DFT results

r²SCAN run on Ba₈O₁₈SrTe₃ [P2₁/c] finished: total spin moment = 0.00 μB/formula unit
r²SCAN run on Ba₃In₂Lu₂O₉ [R32] finished: total spin moment = 0.00 μB/formula unit
r2SCAN+rVV10 run on Be₂MgSSe₃Zn [Pm] finished: total spin moment = 0.00 μB/formula unit
PBEsol+SOC run on europium dicarbide (EuC₂) [I4/mmm] (remark: other calculations of this phase find no net moment) finished: total spin moment = 6.66 μB/formula unit
r²SCAN run on Ni₂Zn [C2/m] finished: total spin moment = 0.60 μB/formula unit
GGA-PBE run on BDyPd₂ [P6₂22] (remark: 4f moments left out) finished: total spin moment = 0.00 μB/formula unit
GGA-PBEsol run on Fe₂MnNi₉ [Cmmm] (remark: another spin order may be lower) finished: total spin moment = 14.65 μB/formula unit
r²SCAN run on MgRhV [I4/mmm] finished: total spin moment = 0.00 μB/formula unit
r²SCAN run on Co₂IrSc₅ [I4/mcm] finished: total spin moment = 0.00 μB/formula unit
GGA-PBE run on In₆Pd₃Rh₂ [P4/mmm] finished: total spin moment = 0.00 μB/formula unit
HSE run on Cu₃GeO₄ [Pmn2₁] finished: total spin moment = 1.00 μB/formula unit
TPSS run on Ag₂CuRh [P4mm] (remark: another spin order may be lower) finished: total spin moment = 0.57 μB/formula unit
GGA-PBEsol run on Sc6FeHg2 [P-62m] finished: total spin moment = 0.00 μB/formula unit
r²SCAN run on hexagonal FeInO3 [P63/mmc] finished: total spin moment = 0.00 μB/formula unit
r2SCAN+rVV10 run on iodine(V) oxide (I₂O₅) [P2₁/c] finished: total spin moment = 0.00 μB/formula unit
r²SCAN run on AlPrSi₂ [P-3m1] (remark: 4f moments left out) finished: total spin moment = 0.00 μB/formula unit